Simulation summary

| Crystal | Symmetry | Functional | Result |
|---|---|---|---|
| Mg5S4Se | I4/mmm | r2SCAN+SOC | SOC-induced split-off energy of the valence band 0.18 eV; valence-band spin-splitting energy 0.00 meV; linear-in-k valence-band spin-splitting parameter 0.00 eV Å; spin-splitting energy ΔE (CB) 0.00 meV; SOC-induced spin-splitting parameter α (conduction band) 0.00 eV Å |
| radium strontium sulfide RaSrS2 | R-3m | r2SCAN+SOC | SOC-induced split-off energy of the valence band 0.18 eV; valence-band spin-splitting energy 0.00 meV; linear-in-k valence-band spin-splitting parameter 0.00 eV Å; spin-splitting energy ΔE (CB) 0.00 meV; SOC-induced spin-splitting parameter α (conduction band) 0.00 eV Å |
| lithium copper titanium selenide LiCu3TiSe4 | P-43m | r2SCAN+SOC | SOC-induced split-off energy of the valence band 0.039 eV; valence-band spin-splitting energy 0.00 meV; spin-splitting energy ΔE (CB) 0.00 meV |
| Ba2GeO6Zr | Fm-3m | r2SCAN+SOC | SOC-induced split-off energy of the valence band 0.018 eV; valence-band spin-splitting energy 0.00 meV; linear-in-k valence-band spin-splitting parameter 0.00 eV Å; spin-splitting energy ΔE (CB) 0.00 meV; SOC-induced spin-splitting parameter α (conduction band) 0.00 eV Å |
| gallium aluminum phosphide GaAlP2 | P-4m2 | r2SCAN+SOC | SOC-induced split-off energy of the valence band 0.070 eV; valence-band spin-splitting energy 0.00 meV; spin-splitting energy ΔE (CB) 3 meV |
| BrCu2I | I-42d | r2SCAN+SOC | SOC-induced split-off energy of the valence band 0.23 eV; valence-band spin-splitting energy 0.00 meV; spin-splitting energy ΔE (CB) 0.00 meV |
| BaHfSeS2 | P4/mmm | r2SCAN+SOC | SOC-induced split-off energy of the valence band 0.13 eV; valence-band spin-splitting energy 0.00 meV; linear-in-k valence-band spin-splitting parameter 0.00 eV Å; conduction-band split-off energy 0.22 eV; spin-splitting energy ΔE (CB) 0.00 meV |
| potassium strontium tin selenide K2SrSnSe4 | I-42m | r2SCAN+SOC | SOC-induced split-off energy of the valence band 0.19 eV; valence-band spin-splitting energy 5 meV; linear-in-k valence-band spin-splitting parameter 0.15 eV Å; spin-splitting energy ΔE (CB) 0.00 meV |